First-principles data

r²SCAN+U gives BaZnNiF7 (P21/c) an absolute difference between majority- and minority-spin VBM energies of 0.13 eV and an energy of the other spin channel's band edge above the conduction band minimum of 1.58 eV.
r²SCAN+U and HSE06 predicts that hetaerolite (zinc manganite) has a static k value of 10.7.
HSE06 gives Ni_{Si} in a-Si₀.₄N₀.₄O₀.₂ (mean over sites) (remark: this method failed its lab check in oxides; a learned potential made the glass; only 1 of 6 sites gave a value) an Anderson effective correlation energy U for the -1 charge state of 0.72 eV.
HSE06+SOC gives Bi2Te3-type indium(III) telluride an a-axis electrical conductivity per relaxation time σ/τ of the undoped material at 300 K of 84 ×10¹⁸ per Ω m s, an a-axis electrical conductivity per relaxation time σ/τ of the undoped material at 600 K of 86 ×10¹⁸ per Ω m s, an a-axis electrical conductivity per relaxation time σ/τ of the undoped material at 900 K of 91 ×10¹⁸ per Ω m s, an undoped electrical conductivity over relaxation time along the c axis at 300 K of 170 ×10¹⁸ per Ω m s, an undoped electrical conductivity over relaxation time along the c axis at 600 K of 170 ×10¹⁸ per Ω m s and an undoped electrical conductivity over relaxation time along the c axis at 900 K of 160 ×10¹⁸ per Ω m s.
r2SCAN gives rhombohedral Mg₂Ir₃Ge₂ (R3̄m, rhombohedral) (remark: metallic, and in good metals electrons carry most of the heat) a K/G of 2.59, a speed of longitudinal sound waves of 4.49 km s⁻¹, a shear sound velocity of 2.27 km s⁻¹, a v_m of 2.54 km s⁻¹, a Debye temperature of 301 K and a glass limit of κ_lat of 0.80 W/m·K.
SOGGA predicts that monoclinic CsHF (C2/m, monoclinic) (at 1.5 GPa) has a static k value of 6.2.
r2SCAN predicts that Ce2CoNi2 (C2/m) has a μ_0M of 0.015 T and a spin polarization ratio at the Fermi level of -24 %.
HSE06 gives As on Ge's site next to N on O's site in rutile GeO2 (P42/mnm) (remark: As_Ge–N_O(+4) has rearranged away from the named sites; As_Ge–N_O(+4) may not be converged) a metastable E(5+/4+) - E_VBM of 0.01 eV, a metastable E_CBM - E(5+/4+) of 3.73 eV, a metastable E(4+/3+) - E_VBM of 0.70 eV and a metastable E_CBM - E(4+/3+) of 3.04 eV.
PBEsol gives tetragonal Ta₄AlW₅ (P4/mmm, tetragonal) (-0.5% biaxial strain in the (001) plane) a softest optical mode frequency at q = 0 (negative if unstable) of 47.72 cm-1.
r²SCAN+rVV10 shifted to the HSE06 gap gives monoclinic C₂₂H₂₇Cl₂NSn (C2, monoclinic) an absorption threshold for vertical transitions at α = 1 μm⁻¹ of 5.29 eV, a computed blueshift of the absorption onset from the bandgap of 0.03 eV, an absorption threshold for vertical transitions at α = 10 μm⁻¹ of 5.49 eV, a direct-transition absorption coefficient α(589 nm) of 0.00 per μm and a theoretical maximum power conversion efficiency of a 0.5 μm thick solar cell from direct absorption of 0.0 %.
r2SCAN gives orthorhombic Y₆Ru₅Ga (Immm, orthorhombic) a rigidity modulus of 51.6 GPa, a Young's modulus of 134 GPa, a Poisson ratio of 0.30, a volumetric mass density of 7.66 g/cm^3, a bulk modulus −V(∂P/∂V) of 110 GPa and a universal elastic anisotropy (A_U) of 0.07.
r2SCAN predicts that the (Nb_{Zr}–C_{O}) defect complex in baddeleyite (zirconia) (remark: the host may rearrange around C_O–Nb_Zr(+5); C_O–Nb_Zr(+5) may not be converged) has a metastable E(6+/5+) - E_VBM of 0.81 eV and a metastable E(5+/4+) - E_VBM of 1.61 eV.